Calculated properties

crystal	space group	system	functional	mean width of the phonons, as a share of their frequency, at 300 K by the Boltzmann equation in HSE06 [%]
LaLu3Ti4O14	R32, No. 155	temperature: 300	Boltzmann equation in the hybrid HSE06	9.58